* ZnYPO (R-3m): r2SCAN shifted to the HSE06 gap index of refraction at 589 nm for light polarized perpendicular to the c-axis 2.99, index of refraction for c-polarized light (589 nm) 3.00
* C8H20Cl4N2Pb (P21/c): r2SCAN shifted to the HSE06 gap + spin-orbit coupling refractive index n for 589 nm light polarised nearly normal to the b–c plane 1.77, refractive index along the b axis at 589 nm 1.81, n at 589 nm along the indicatrix axis 8° from the crystallographic c axis 1.82
* Pb2Rb3Br2Cl5 (I4/mmm): r2SCAN shifted to the HSE06 gap + spin-orbit coupling index of refraction at 589 nm for light polarized perpendicular to the c-axis 2.10, index of refraction for c-polarized light (589 nm) 2.04
* Ca3Na2Si3O10 (C2/c): r2SCAN shifted to the HSE06 gap n at 589 nm along the indicatrix axis 35° from the crystallographic c axis 1.61, refractive index along the b axis at 589 nm 1.62, refractive index at 589 nm in a direction 38° from the a axis 1.63
* Eu5(BO3)3Cl (C2221): r2SCAN shifted to the HSE06 gap na(589 nm) 2.01, refractive index along the b axis at 589 nm 2.07, index of refraction for c-polarized light (589 nm) 2.06
* CH6GeI3N3 (P21/c): r2SCAN+rVV10 shifted to the HSE06 gap n at 589 nm along the indicatrix axis 50° from the crystallographic c axis 2.21, refractive index at 589 nm in a direction 20° from the a axis 2.25, refractive index along the b axis at 589 nm 2.26
* SrTbCuS3 (Cmcm): r2SCAN shifted to the HSE06 gap na(589 nm) 2.60, refractive index along the b axis at 589 nm 2.50, index of refraction for c-polarized light (589 nm) 2.59
* FeMnLa2O6 (P-1): r2SCAN+U shifted to the HSE06 gap refractive index n at 53° from [010] (λ = 589 nm) 3.57, n at 589 nm along the indicatrix axis 13° from the crystallographic c axis 3.60, refractive index at 589 nm in a direction 28° from the a axis 3.87
* MgHg2S3 (Imm2): r2SCAN+rVV10 shifted to the HSE06 gap na(589 nm) 2.73, refractive index along the b axis at 589 nm 2.69, index of refraction for c-polarized light (589 nm) 2.73
* C22H14BrN3 (Cc): r2SCAN+rVV10 shifted to the HSE06 gap refractive index at 589 nm in a direction 24° from the a axis 1.65, refractive index along the b axis at 589 nm 2.03, n at 589 nm along the indicatrix axis 59° from the crystallographic c axis 2.31
* Rb3LiCr2Br9 (P-3m1): r2SCAN+U+rVV10 shifted to the HSE06 gap index of refraction at 589 nm for light polarized perpendicular to the c-axis 2.07, index of refraction for c-polarized light (589 nm) 1.84
* UInCuSe3 (Cmcm): r2SCAN+rVV10 shifted to the HSE06 gap na(589 nm) 3.29, refractive index along the b axis at 589 nm 3.13, index of refraction for c-polarized light (589 nm) 2.78